ordered Au2In0.5Ga0.5Sn (space group Imma) was studied in DFT (r2SCAN), where its imaginary part of the dielectric constant due to interband transitions at 3 eV equals 5.0 and its imaginary part of the dielectric constant due to interband transitions at 5 eV equals 3.4.
Hf2Pd9Y (space group P4/mmm) was studied in DFT (r2SCAN), where its imaginary part of the dielectric constant due to interband transitions at 0.5 eV equals 5.6, its imaginary part of the dielectric constant due to interband transitions at 0.75 eV equals 5.8, its imaginary part of the dielectric constant due to interband transitions at 1 eV equals 2.3, its imaginary part of the dielectric constant due to interband transitions at 1.25 eV equals 4.6, its imaginary part of the dielectric constant due to interband transitions at 1.5 eV equals 9.1 and its imaginary part of the dielectric constant due to interband transitions at 2 eV equals 30.
Within r²SCAN+rVV10, AsPtTe4 (space group C2/m) is found to have an imaginary part of the dielectric constant due to interband transitions at 0.5 eV of 39, an imaginary part of the dielectric constant due to interband transitions at 0.75 eV of 47, an imaginary part of the dielectric constant due to interband transitions at 1 eV of 63, an imaginary part of the dielectric constant due to interband transitions at 1.25 eV of 53, an imaginary part of the dielectric constant due to interband transitions at 1.5 eV of 41 and an imaginary part of the dielectric constant due to interband transitions at 2 eV of 24.
Within DFT (r2SCAN), C2KO6Pb (space group C2/c) is found to have an imaginary part of the dielectric constant due to interband transitions at 3 eV of 1.6 and an imaginary part of the dielectric constant due to interband transitions at 5 eV of 0.49.
ordered Zr2Sn0.5Si0.5C (space group P-6m2) was studied in DFT (r2SCAN), where its imaginary part of the dielectric constant due to interband transitions at 3 eV equals 14 and its imaginary part of the dielectric constant due to interband transitions at 5 eV equals 9.4.
Within DFT (r2SCAN), Ba2BiPt4Sn3 (space group P-4m2) is found to have an imaginary part of the dielectric constant due to interband transitions at 3 eV of 7.2 and an imaginary part of the dielectric constant due to interband transitions at 5 eV of 7.4.
Within DFT (r2SCAN), Y2NiZn3 (space group Pmm2) is found to have an imaginary part of the dielectric constant due to interband transitions at 3 eV of 5.5 and an imaginary part of the dielectric constant due to interband transitions at 5 eV of 7.6.
CaPt4Ga6 (space group P-6m2) was studied in DFT (r2SCAN), where its imaginary part of the dielectric constant due to interband transitions at 3 eV equals 9.8 and its imaginary part of the dielectric constant due to interband transitions at 5 eV equals 7.4.
Within DFT (r2SCAN), Ag6La2Y (space group P6/mmm) is found to have an imaginary part of the dielectric constant due to interband transitions at 3 eV of 6.4 and an imaginary part of the dielectric constant due to interband transitions at 5 eV of 5.8.
Ni3P4PdY2 (space group P-4m2) was studied in DFT (r2SCAN), where its imaginary part of the dielectric constant due to interband transitions at 0.5 eV equals 44, its imaginary part of the dielectric constant due to interband transitions at 0.75 eV equals 30, its imaginary part of the dielectric constant due to interband transitions at 1 eV equals 40, its imaginary part of the dielectric constant due to interband transitions at 1.25 eV equals 26, its imaginary part of the dielectric constant due to interband transitions at 1.5 eV equals 17 and its imaginary part of the dielectric constant due to interband transitions at 2 eV equals 17.
Ca2NiAu3Ga4 (space group P-4m2) was studied in DFT (r2SCAN), where its imaginary part of the dielectric constant due to interband transitions at 3 eV equals 6.6 and its imaginary part of the dielectric constant due to interband transitions at 5 eV equals 5.9.
Within DFT (r2SCAN), ScNbGe (space group P4/nmm) is found to have an imaginary part of the dielectric constant due to interband transitions at 3 eV of 19 and an imaginary part of the dielectric constant due to interband transitions at 5 eV of 9.0.
Within DFT (r2SCAN), Ir5MgZn6 (space group Immm) is found to have an imaginary part of the dielectric constant due to interband transitions at 3 eV of 11 and an imaginary part of the dielectric constant due to interband transitions at 5 eV of 6.3.
CaMg4Rh (space group Pmma) was studied in DFT (r2SCAN), where its imaginary part of the dielectric constant due to interband transitions at 0.5 eV equals 110, its imaginary part of the dielectric constant due to interband transitions at 0.75 eV equals 61, its imaginary part of the dielectric constant due to interband transitions at 1 eV equals 37, its imaginary part of the dielectric constant due to interband transitions at 1.25 eV equals 20, its imaginary part of the dielectric constant due to interband transitions at 1.5 eV equals 13 and its imaginary part of the dielectric constant due to interband transitions at 2 eV equals 8.5.
Au5Pd6Ta (space group Cmmm) was studied in DFT (r2SCAN), where its imaginary part of the dielectric constant due to interband transitions at 3 eV equals 15 and its imaginary part of the dielectric constant due to interband transitions at 5 eV equals 5.6.
Within DFT (r2SCAN), AlGa2Ni4Sc (space group R-3m) is found to have an imaginary part of the dielectric constant due to interband transitions at 0.5 eV of 38, an imaginary part of the dielectric constant due to interband transitions at 0.75 eV of 19, an imaginary part of the dielectric constant due to interband transitions at 1 eV of 13, an imaginary part of the dielectric constant due to interband transitions at 1.25 eV of 14, an imaginary part of the dielectric constant due to interband transitions at 1.5 eV of 17 and an imaginary part of the dielectric constant due to interband transitions at 2 eV of 14.
Within DFT (r2SCAN), LaScZnGa (space group F-43m) is found to have an imaginary part of the dielectric constant due to interband transitions at 3 eV of 17 and an imaginary part of the dielectric constant due to interband transitions at 5 eV of 4.5.
CrGeV6 (space group Amm2) was studied in DFT (r2SCAN), where its imaginary part of the dielectric constant due to interband transitions at 0.5 eV equals 68, its imaginary part of the dielectric constant due to interband transitions at 0.75 eV equals 59, its imaginary part of the dielectric constant due to interband transitions at 1 eV equals 57, its imaginary part of the dielectric constant due to interband transitions at 1.25 eV equals 46, its imaginary part of the dielectric constant due to interband transitions at 1.5 eV equals 36 and its imaginary part of the dielectric constant due to interband transitions at 2 eV equals 26.
BiCNY3 (space group P-3m1) was studied in DFT (r2SCAN), where its imaginary part of the dielectric constant due to interband transitions at 0.5 eV equals 19, its imaginary part of the dielectric constant due to interband transitions at 0.75 eV equals 32, its imaginary part of the dielectric constant due to interband transitions at 1 eV equals 26, its imaginary part of the dielectric constant due to interband transitions at 1.25 eV equals 16, its imaginary part of the dielectric constant due to interband transitions at 1.5 eV equals 11 and its imaginary part of the dielectric constant due to interband transitions at 2 eV equals 11.
Within DFT (r2SCAN), Ag2BaInSn (space group Imm2) is found to have an imaginary part of the dielectric constant due to interband transitions at 0.5 eV of 21, an imaginary part of the dielectric constant due to interband transitions at 0.75 eV of 21, an imaginary part of the dielectric constant due to interband transitions at 1 eV of 22, an imaginary part of the dielectric constant due to interband transitions at 1.25 eV of 22, an imaginary part of the dielectric constant due to interband transitions at 1.5 eV of 19 and an imaginary part of the dielectric constant due to interband transitions at 2 eV of 22.
Within DFT (r2SCAN), Al3Si2Sr3 (space group Cmcm) is found to have an imaginary part of the dielectric constant due to interband transitions at 3 eV of 13 and an imaginary part of the dielectric constant due to interband transitions at 5 eV of 5.8.
Within r²SCAN+rVV10, Ba3Te4Y (space group Cmmm) is found to have an imaginary part of the dielectric constant due to interband transitions at 0.5 eV of 0.56, an imaginary part of the dielectric constant due to interband transitions at 0.75 eV of 1.5, an imaginary part of the dielectric constant due to interband transitions at 1 eV of 0.69, an imaginary part of the dielectric constant due to interband transitions at 1.25 eV of 0.50, an imaginary part of the dielectric constant due to interband transitions at 1.5 eV of 0.57 and an imaginary part of the dielectric constant due to interband transitions at 2 eV of 0.27.
Ag2AlLi (space group Fm-3m) was studied in DFT (r2SCAN), where its imaginary part of the dielectric constant due to interband transitions at 3 eV equals 11 and its imaginary part of the dielectric constant due to interband transitions at 5 eV equals 3.7.
Ag6Au (space group R-3m) was studied in DFT (r2SCAN), where its imaginary part of the dielectric constant due to interband transitions at 3 eV equals 2.2 and its imaginary part of the dielectric constant due to interband transitions at 5 eV equals 3.7.
Within DFT (r2SCAN), AlIrMnRu (space group F-43m) is found to have an imaginary part of the dielectric constant due to interband transitions at 3 eV of 19 and an imaginary part of the dielectric constant due to interband transitions at 5 eV of 9.1.
Within DFT (r2SCAN), AsNiZr (space group Pnma) is found to have an imaginary part of the dielectric constant due to interband transitions at 0.5 eV of 43, an imaginary part of the dielectric constant due to interband transitions at 0.75 eV of 33, an imaginary part of the dielectric constant due to interband transitions at 1 eV of 25, an imaginary part of the dielectric constant due to interband transitions at 1.25 eV of 20, an imaginary part of the dielectric constant due to interband transitions at 1.5 eV of 20 and an imaginary part of the dielectric constant due to interband transitions at 2 eV of 19.
AlGeNi6 (space group P4/mmm) was studied in DFT (r2SCAN), where its imaginary part of the dielectric constant due to interband transitions at 0.5 eV equals 30, its imaginary part of the dielectric constant due to interband transitions at 0.75 eV equals 69, its imaginary part of the dielectric constant due to interband transitions at 1 eV equals 73, its imaginary part of the dielectric constant due to interband transitions at 1.25 eV equals 62, its imaginary part of the dielectric constant due to interband transitions at 1.5 eV equals 48 and its imaginary part of the dielectric constant due to interband transitions at 2 eV equals 26.
Within DFT (r2SCAN), AmCuOS (space group P4/nmm) is found to have an imaginary part of the dielectric constant due to interband transitions at 3 eV of 4.9 and an imaginary part of the dielectric constant due to interband transitions at 5 eV of 5.3.
Ag8Al3La3 (space group C2/m) was studied in DFT (r2SCAN), where its imaginary part of the dielectric constant due to interband transitions at 3 eV equals 7.6 and its imaginary part of the dielectric constant due to interband transitions at 5 eV equals 6.6.
Within r²SCAN+rVV10, Sc5SnBi4 (space group I4/m) is found to have an imaginary part of the dielectric constant due to interband transitions at 3 eV of 15 and an imaginary part of the dielectric constant due to interband transitions at 5 eV of 8.1.
Within DFT (r2SCAN), Cu3Se4Zr (space group Amm2) is found to have an imaginary part of the dielectric constant due to interband transitions at 3 eV of 5.4 and an imaginary part of the dielectric constant due to interband transitions at 5 eV of 6.2.
Y3MgAl8 (space group R3m) was studied in DFT (r2SCAN), where its imaginary part of the dielectric constant due to interband transitions at 0.5 eV equals 98, its imaginary part of the dielectric constant due to interband transitions at 0.75 eV equals 57, its imaginary part of the dielectric constant due to interband transitions at 1 eV equals 35, its imaginary part of the dielectric constant due to interband transitions at 1.25 eV equals 27, its imaginary part of the dielectric constant due to interband transitions at 1.5 eV equals 32 and its imaginary part of the dielectric constant due to interband transitions at 2 eV equals 34.